DFT results

HfNb3P4 (#221) by HSE06 hybrid DFT => conventional cell volume 130.8 Å³, number of formula units Z 1, volume per atom 16.35 Å³
ordered PbS0.2Se0.8 (#71) by GGA-PBEsol => unit cell volume 555.9 Å³, number of atoms in the cell 20
BiSb3Te6 (Cm) by SevenNet-0+D3(BJ) (machine-learned potential) => conventional cell volume 638.0 Å³, number of formula units Z 2, volume per atom 31.90 Å³
lithium sulphide (Li2S) (#224) by PET-OMAD-S (machine-learned potential) => unit cell volume 138.9 Å³, number of atoms in the cell 6
Ba2CaAl (#123) by MACE-MPA-0 (machine-learned potential) => cell volume V 174.0 Å³, number of atoms in the cell 4
KNa4CuO2Se (#123) by MACE-MPA-0 (machine-learned potential) => unit cell volume 197.2 Å³, number of atoms in the cell 9
Sr7ZrN6 (#60) by r2SCAN meta-GGA => unit cell volume 1139 Å³, number of atoms in the cell 56
NiTi2V2N3 (#59) by r2SCAN meta-GGA => volume of the conventional unit cell 321.6 Å³, number of formula units Z 4
ordered AlTe0.5Se0.5 (#160) by r2SCAN+D3(BJ) => unit cell volume (hexagonal axes) 335.7 Å³, number of atoms in the cell 12
zirconium triselenide (ZrSe3) (#11) by r2SCANh => cell volume V 200.1 Å³, number of atoms in the cell 8
Lu6NbO12 (R-3) by HISS => unit cell volume (hexagonal axes) 726.5 Å³, number of atoms in the cell 57, volume per atom 12.75 Å³
lanthanum orthoferrite (LaFeO3) (#160) by GGA-PBE => volume of the conventional unit cell (hexagonal axes) 186.2 Å³, number of atoms in the cell 15
Sn2CSe6 (#21) by GGA-PBE => unit cell volume 650.1 Å³, number of atoms in the cell 18
Sn2C3Si3 (#160) by GGA-PBE => unit cell volume (hexagonal axes, 24 atoms) 382.6 Å³, volume per atom 15.94 Å³
Ba3NiTa2O9 (P-3m1) by r2SCANh => unit cell volume 202.3 Å³, number of formula units Z 1, volume per atom 13.49 Å³
antimony selenide bromide (SbSeBr) (#62) by HSE06+D3 => unit-cell volume 325.1 Å³, number of formula units Z 4
LiPtIn2 (#225) by PET-OMAD-S (machine-learned potential) => conventional cell volume 276.3 Å³, number of atoms in the cell 16
Fe2Ru9Au (#123) by GGA-PBEsol => unit cell volume (12 atoms) 157.7 Å³
Zr2As2TeSe (Imm2) by r2SCAN meta-GGA => volume of the unit cell 262.7 Å³, number of atoms in the cell 12
C6H5ClN4 (#14) by r2SCAN+rVV10 => unit-cell volume 662.4 Å³, number of formula units Z 4, volume per atom 10.35 Å³
fcc nickel by rSCAN => unit cell volume (4 atoms) 41.98 Å³
La2GeI2 (#164) by HSE06+D3 => volume of the conventional unit cell 178.4 Å³, number of formula units Z 1
KCrThS4 (#107) by r2SCAN+rVV10 => cell volume 306.7 Å³, number of formula units Z 2
SmRh3B2 (P6/mmm) by r2SCAN meta-GGA => unit-cell volume (Z = 1) 79.74 Å³, volume per atom 13.29 Å³